First-principles data

- Ba2IrO6 [P63mc, #186]: HSE06 max. abs. magnetic moment per Ir atom (within atomic spheres) 0.40 μ_B
- UO2(OH)2 [Cmce]: HSE06 calculated direct gap Eg^dir 3.91 eV, bandgap calculated with spin–orbit coupling (SOC) 3.63 eV, calculated minimum direct band gap with spin-orbit coupling 3.63 eV
- BaDy2PdO5 [P4/mbm, #127]: r²SCAN n(O 2p) per atom summed over filled states 5.0, centre of gravity of the occupied O 2p states with respect to the top of the valence band -2.58 eV
- YTiMnGe2 [I-4m2, #119]: r²SCAN bulk modulus K 89 GPa
- ScPd8Cu2 [C2/m]: r²SCAN average QTAIM charge of Sc 1.67 e, average QTAIM charge of Pd -0.27 e, average QTAIM charge of Cu 0.26 e
- AgNiF6 [P21/c, #14], at a temperature of 600 K: r2SCAN+U phonon frequency below which 50% of the heat is carried 62 cm-1, phonon frequency below which 90% of the heat is carried 151 cm-1
- ZrTiCuIn [P4mm, #99]: r²SCAN n(Zr 4d) per atom summed over filled states 3.2, mean energy of the filled zirconium 4d states measured from the Fermi level -1.78 eV, n(Ti 3d) per atom summed over filled states 2.9, mean energy of the filled titanium 3d states measured from the Fermi level -1.71 eV, n(Cu 3d) per atom summed over filled states 9.6, mean energy of the filled copper 3d states measured from the Fermi level -3.50 eV
- AlInP2(100) [P-4m2] [zincblende (110)] grown on LaCuO2(01-12) [R-3m]: r2SCAN+rVV10 work of separation 0.758 J/m², closest atomic contact across the interface 1.76 Å, interface dipole potential step ΔV 1.23 eV
- CaIn2P2 [P63/mmc, #194]: r²SCAN Fröhlich coupling constant α for electrons 0.393, electron polaron binding energy 15 meV, electron effective mass including polaronic renormalisation 0.29 m₀, hole polaron coupling constant (Froehlich alpha) 0.401, hole polaron binding energy 16 meV, polaron effective mass mp* (holes) 0.22 m₀
- NaClO2·3H2O [P-1]: r2SCAN+rVV10 bulk modulus K 18 GPa
- Pb3STeSe [C2/m]: r2SCAN+rVV10 (remark: doubtful: it includes the strain energy of another functional's geometry) heat of formation -0.62 eV per atom
- sulvanite Cu3NbTe4 [P-43m, #215]: r2SCAN+SOC (remark: The undoped crystal's own electrons and holes change the coefficient by 10 μV/K or more up to 10¹⁸ per cm³ at 900 K, and the second set's often at heavier doping and lower temperature too. Those values hang on the gap, and on giving electrons and holes the same relaxation time. r2SCAN usually makes a gap too narrow. HSE06 gives these bands a gap of 1.41 eV) S (undoped, 600 K) 315 μV K⁻¹, S (undoped, 900 K) 217 μV K⁻¹
- AuF3 [P6322, #182]: PBEsol+D3(BJ) lowest q = 0 optical phonon frequency ν_opt (minus sign if imaginary) 77.31 cm-1
- Y3HfN4 [R-3m, #166]: r²SCAN bulk modulus K 195 GPa
- LaPdGeSi2 [I4mm, #107]: r²SCAN n(Ge 4s) per atom summed over filled states 1.3, mean energy of the filled germanium 4s states measured from the Fermi level -9.04 eV, n(Ge 4p) per atom summed over filled states 2.8, mean energy of the filled germanium 4p states measured from the Fermi level -3.82 eV, n(Si 3p) per atom summed over filled states 2.6, mean energy of the filled silicon 3p states measured from the Fermi level -3.83 eV
- BiO(IO3) [Pca21]: r2SCAN+rVV10 elastic constant C11 119 GPa, elastic constant C12 46.9 GPa, elastic constant C13 42.6 GPa, elastic constant C22 101 GPa, elastic constant C23 41.7 GPa, elastic constant C33 129 GPa
- Ca2Ni12As7 [P-6, #174]: PBEsol relative increase in electrical resistivity with temperature at room temperature 0.36 % per K, resistivity ρ at T = 77 K 14 uOhm cm, resistivity of a 8 nm nanowire along the most favorable of the three axes at room temperature 53 uOhm cm, electronic mean free path λ at room temperature weighted by contribution to the current 2.2 nm, Drude relaxation time at room temperature 8.7 fs, electronic thermal conductivity LσT at room temperature (Wiedemann–Franz) 8.4 W m⁻¹ K⁻¹
- CuSbTe [P213, #198], 121Sb Mössbauer effect: r²SCAN Sb Mössbauer isomer shift with respect to InSb -3.08 mm/s, quadrupole coupling eQV_zz at the Sb site -8.60 mm/s, principal EFG component Vzz at the Sb site 19.6 ×10²¹ V/m², EFG asymmetry (Sb) 0.00
- FrGaP [Immm, #71]: r2SCAN+rVV10 ⟨V_Bader⟩(Fr) 41.5 Å^3, ⟨V_Bader⟩(Ga) 22.5 Å^3, ⟨V_Bader⟩(P) 36.2 Å^3
- Ba2In5P5 [Pnma, #62], point defect v(Ba), 4c site at fractional coordinates (0.04, 0.25, 0.63), growth optimized for forming this defect: r2SCAN+rVV10 with HSE06 band edges (remark: further charges may be stable) E_f(q = -2, EF = E_VBM) 1.54 eV
- BeCdSn2P4 [I-4]: r2SCAN+SOC S (undoped, τ ∝ 1/DOS, 600 K) -500 μV K⁻¹, S (undoped, τ ∝ 1/DOS, 900 K) -315 μV K⁻¹
- C [Fd-3m, #227], H(i)–C(i): r²SCAN E(+1/0) - E_VBM 0.58 eV, E(0/-1) - E_VBM 3.70 eV
- YNiZn [Pnma, #62]: r²SCAN volume-specific absorption cross-section σ_abs/V of a small sphere in H₂O (400–700 nm) 16 μm²/μm³, volume-specific absorption cross-section σ_abs/V of a small sphere in H₂O (700–1350 nm) 4.9 μm²/μm³
- Cs2H2SSe [P-1, #2], at 1.5 GPa: HSE06 electron band mass 0.44 m₀